[r2SCAN meta-GGA] LaPt2Al2 (P4/nmm): resistivity–mean free path product along the worst axis = 34.8 ×10⁻¹⁶ Ω m²
[r2SCAN meta-GGA] Fe5Mn (#38): smallest iron–iron separation d_min = 2.46 Å, smallest manganese–manganese separation d_min = 2.46 Å
[r2SCAN meta-GGA] Na2InBiCl6 (R3): lowest zone-center optical phonon frequency (negative if imaginary) = 44.94 cm^-1, relative permittivity εr (electronic contribution, averaged over directions) = 3.441, mean long-wavelength refractive index = 1.855, birefringence Δn (ne − no) = 0.006
[HSE06 hybrid DFT] Mg4TeSe3 (Pm-3m): theoretical VBM–CBM gap = 2.02 eV
[r2SCAN meta-GGA] amorphous Al–Zr–Sc–O–N (22 at.% Al, 9.8 at.% Zr, 9 at.% Sc, 45.6 at.% O and 13.6 at.% N) (remark: a learned potential made the glass): static dielectric constant = 17.015
[r2SCAN meta-GGA] Ca2NI (#194), for T = 300 K: κL ∥ a (within one 100 nm grain) = 3.8 W/m-K, κL along b in a single 100 nm grain = 3.8 W/m-K, lattice thermal conductivity along the c axis within a single 100 nm grain = 1.6 W/m-K
[r2SCAN meta-GGA] Nb2F5 (#229): lattice vibrational free energy at 50 K = 55 meV atom⁻¹, lattice vibrational free energy at 100 K = 53 meV atom⁻¹, lattice vibrational free energy at 200 K = 43 meV atom⁻¹, lattice vibrational free energy at 298 K = 24 meV atom⁻¹, lattice vibrational free energy at 600 K = -72 meV atom⁻¹, lattice vibrational free energy at 1000 K = -257 meV atom⁻¹
[r2SCAN meta-GGA] SnZn2Ag5 (#71): zinc electric field gradient (Vzz) = 3.39 ×10²¹ V/m², EFG asymmetry parameter η at the Zn site = 0.96, modulus of the zinc nuclear quadrupole coupling e²Qq/h = 10.0 MHz, highest nuclear quadrupole resonance frequency of zinc = 2.67 MHz, tin electric field gradient (Vzz) = 2.37 ×10²¹ V/m², EFG asymmetry parameter η at the Sn site = 0.14